{"compound": "Rb3Ag2NiBr9", "space_group": "P-3m1", "method": "r²SCAN+U+rVV10", "states at the Fermi level per eV per atom of its element (Ag 4d)": 0.46, "states at the Fermi level per eV per atom of its element (Ni 3d)": 0.12, "states at the Fermi level per eV per atom of its element (Br 4p)": 0.28}
{"compound": "Ga2SbP(211) surface", "space_group": "I-42d", "method": "r²SCAN+rVV10", "surface energy [J/m2]": 0.9}
{"compound": "Cs3Br2Cl", "space_group": "Cmcm", "method": "DFT-r2SCAN", "lowest optical phonon at the zone centre (negative if imaginary) [cm⁻¹]": 35.79, "mean electronic relative permittivity": 2.421, "long-wavelength refractive index (mean over directions)": 1.556}
{"compound": "BiBa4SbO", "space_group": "Cmcm", "method": "r²SCAN+rVV10", "energy above hull [meV/atom]": 7, "cohesive energy [eV/atom]": 4.21, "density [g/cm³]": 5.83, "formation energy with spin-orbit coupling [eV/atom]": -1.761}